DFT results

Formula; Symmetry; Method; Result
PdSi2; Cmce, No. 64; DFT (r2SCAN); ρλ along the worst axis 21.0 ×10⁻¹⁶ Ω m²
Ce5Sb3; P63/mcm, No. 193; r2SCAN+rVV10; "ρλ along the worst axis 64.7 ×10⁻¹⁶ Ω m²; current spin polarisation P 15 %"
Sc5Bi2Sb2; Cmce; DFT (r2SCAN); "ρλ along the worst axis 63.6 ×10⁻¹⁶ Ω m²; current spin polarisation P 45 %"
AsCa5In2; I4/mcm, No. 140; DFT (r2SCAN); ρλ along the worst axis 250 ×10⁻¹⁶ Ω m²
Hf3Pd2Zr; P4mm, No. 99; DFT (r2SCAN); ρλ along the worst axis 16.1 ×10⁻¹⁶ Ω m²
Cu2La2Y; P4/mbm, No. 127; DFT (r2SCAN); ρλ along the worst axis 18.7 ×10⁻¹⁶ Ω m²
LaRhAg2; I4/mmm; DFT (r2SCAN); ρλ along the worst axis 26.5 ×10⁻¹⁶ Ω m²
NiRhY; Imma, No. 74; DFT (r2SCAN); ρλ along the worst axis 13.5 ×10⁻¹⁶ Ω m²
Al4Ni2TiZn; I4/mmm, No. 139; DFT (r2SCAN); ρλ along the worst axis 21.1 ×10⁻¹⁶ Ω m²
Pd6Cu3Sn; P21/m; DFT (r2SCAN); ρλ along the worst axis 17.0 ×10⁻¹⁶ Ω m²
FePtTe4; P2/m, No. 10; r2SCAN+rVV10; ρλ along the worst axis 48.7 ×10⁻¹⁶ Ω m²
RhScSn4; I4/mcm, No. 140; DFT (r2SCAN); ρλ along the worst axis 28.7 ×10⁻¹⁶ Ω m²
Ni8Pt3W; Pm, No. 6; DFT (r2SCAN); "ρλ along the worst axis 23.4 ×10⁻¹⁶ Ω m²; current spin polarisation P 32 %"
GaPZr3; Cmcm, No. 63; DFT (r2SCAN); ρλ along the worst axis 46.8 ×10⁻¹⁶ Ω m²
ScCrFe; C2/m; DFT (r2SCAN); "ρλ along the worst axis 22.1 ×10⁻¹⁶ Ω m²; current spin polarisation P 27 %"
Pt3Y2; C2/m, No. 12; DFT (r2SCAN); ρλ along the worst axis 21.4 ×10⁻¹⁶ Ω m²
InTe2Y4; Cmcm, No. 63; r2SCAN+rVV10; ρλ along the worst axis 59.7 ×10⁻¹⁶ Ω m²
Fe3O10Sr4; I4/mmm, No. 139; r2SCAN+U; "ρλ along the worst axis 551 ×10⁻¹⁶ Ω m²; current spin polarisation P 100 %"
MoW2; C2/m, No. 12; DFT (r2SCAN); ρλ along the worst axis 8.99 ×10⁻¹⁶ Ω m²
N6NpPu2Y3; C2/m, No. 12; DFT (r2SCAN); ρλ along the worst axis 328 ×10⁻¹⁶ Ω m²
Mo3NiRh4; I4/mmm; DFT (r2SCAN); ρλ along the worst axis 20.9 ×10⁻¹⁶ Ω m²
AlCaMgPt2; I-4m2, No. 119; DFT (r2SCAN); ρλ along the worst axis 14.2 ×10⁻¹⁶ Ω m²
AgMg3Sr4; P4/mmm, No. 123; DFT (r2SCAN); ρλ along the worst axis 19.4 ×10⁻¹⁶ Ω m²
Ni2Pd3Cu; P4/mmm; DFT (r2SCAN); "ρλ along the worst axis 10.1 ×10⁻¹⁶ Ω m²; current spin polarisation P 44 %"